| compound | theory | remark | Cahill-Pohl minimum thermal conductivity at 300 K [W/(m K)] | high-temperature limit of the Cahill-Pohl minimum thermal conductivity [W/(m K)] | longitudinal sound velocity vl [km/s] | transverse sound velocity [km/s] |
|---|---|---|---|---|---|---|
| amorphous Ge0.5Si0.11Se0.39 | r²SCAN+rVV10 | a learned potential made the glass; its conductivities tend to be high | 0.44 | 0.45 | 3.34 | 1.88 |
| amorphous Si67Al33 oxynitride with 39% N | r²SCAN+rVV10 | a learned potential made the glass | 1.4 | 1.9 | 8.20 | 4.72 |
| amorphous Ge0.37Se0.13S0.5 | r²SCAN+rVV10 | a learned potential made the glass; its conductivities tend to be high | 0.37 | 0.38 | 2.87 | 1.63 |
| amorphous As0.19Te0.34Se0.47 | r²SCAN+rVV10 | a learned potential made the glass; its conductivities tend to be high | 0.24 | 0.24 | 2.08 | 1.11 |
| amorphous Ge0.28Sb0.36Se0.36 | r²SCAN+rVV10 | a learned potential made the glass; its conductivities tend to be high | 0.33 | 0.33 | 2.68 | 1.49 |
| amorphous Zr0.95Ti0.05O2 | r²SCAN+rVV10 | a learned potential made the glass | 1.1 | 1.3 | 6.19 | 3.17 |
| amorphous Si–N (64 at.% Si and 36 at.% N, mass density 2.550 g cm⁻³) | r²SCAN+rVV10 | a learned potential made the glass | 1.3 | 1.7 | 8.60 | 5.06 |
| amorphous Ge0.08Te0.27S0.65 | r²SCAN+rVV10 | a learned potential made the glass; its conductivities tend to be high | 0.28 | 0.28 | 2.34 | 1.23 |